PBEsol gives Nb3Cu2Al4 (space group C2/m) a cell volume of 273.4 Å³ and a number of atoms in the cell of 18.
r²SCAN predicts that Cd₂Zn₃Se₅ (space group R3m, No. 160) has a cell volume (hexagonal axes) of 752.6 Å³ and a number of formula units Z of 3.
HSE12s gives ScIn₂Al (space group P4/mmm, No. 123) a cell volume of 83.30 Å³, a number of atoms in the cell of 4 and a volume per atom of 20.83 Å³.
SevenNet-l3i5+D3(BJ) (machine-learned potential) predicts that InGa4PAs4 (space group Cm) has a cell volume of 465.6 Å³ and a number of atoms in the cell of 20.
r²SCAN gives Sc₃₁CrAg₃₂ (space group Im3̄m, No. 229) a cell volume of 2538 Å³ and a number of formula units Z of 2.
PBE gives RuRhNiAl3 (space group P4mm) a cell volume (Z = 1) of 78.54 Å³ and a volume per atom of 13.09 Å³.
r²SCAN+rVV10 gives Ta₂NiTe₃ (space group P2₁/m, No. 11) a cell volume of 280.8 Å³, a number of atoms in the cell of 12 and a volume per atom of 23.40 Å³.
PBEsol predicts that LaY₂Rh₃C₆ (space group C2, No. 5) (remark: doubtful: it relaxed to a cell whose proportions differ from the given one's by over 8%) has a cell volume of 325.1 Å³ and a number of formula units Z of 2.
r²SCAN gives Y₂Zn₂O₅ (space group Pbcn, No. 60) a cell volume of 483.5 Å³ and a number of formula units Z of 4.
PBEsol predicts that Sc3PbS4 (space group Pm-3m) has a cell volume (8 atoms) of 154.9 Å³.
r²SCAN predicts that Ag2Cu2O3 (space group I41/amd) has a cell volume of 369.3 Å³, a number of atoms in the cell of 28 and a volume per atom of 13.19 Å³.
r²SCAN+rVV10 gives Nb4WSe10 (space group R3m) a cell volume (hexagonal axes) of 993.1 Å³, a number of atoms in the cell of 45 and a volume per atom of 22.07 Å³.
r²SCAN gives Be₄Te₃Se (space group P4̄m2, No. 115) a cell volume of 169.8 Å³, a number of formula units Z of 1 and a volume per atom of 21.22 Å³.
PBEsol gives CoPd₂IrGe₈ (space group C2, No. 5) a cell volume (24 atoms) of 385.4 Å³ and a volume per atom of 16.06 Å³.
HSE06 predicts that V7Ge (space group Pm-3) has a cell volume of 104.9 Å³, a number of formula units Z of 1 and a volume per atom of 13.11 Å³.
PBEsol predicts that KLiS₂ (space group P6₃/mmc, No. 194) has a cell volume of 185.7 Å³ and a number of formula units Z of 2.
LDA gives Mg₁₄AlBi (space group P6̄m2, No. 187) a cell volume (16 atoms) of 345.3 Å³.
PET-MAD-S 1.6 (machine-learned potential) predicts that Ca2Rh3Zn (space group R-3m) has a cell volume (hexagonal axes, Z = 3) of 317.5 Å³.
r²SCAN+D3(BJ) gives HfZrSTeSe₂ (space group Pm, No. 6) a cell volume of 157.9 Å³ and a number of atoms in the cell of 6.
r²SCAN predicts that Ga₂MoO₅ (space group P2₁/c, No. 14) has a cell volume of 322.9 Å³ and a number of formula units Z of 4.
LDA predicts that PbGe3 (space group C2/m) has a cell volume (16 atoms) of 426.6 Å³ and a volume per atom of 26.66 Å³.
r²SCAN predicts that LiGaAl (space group P6₃/mmc, No. 194) has a cell volume of 102.0 Å³ and a number of formula units Z of 2.
r²SCAN predicts that Rb2VNbO6 (space group Fm-3m) has a cell volume (Z = 4) of 492.4 Å³ and a volume per atom of 12.31 Å³.
PBE+D3(BJ) gives InSbSe₃ (space group R3m, No. 160) a cell volume (hexagonal axes, Z = 3) of 385.5 Å³.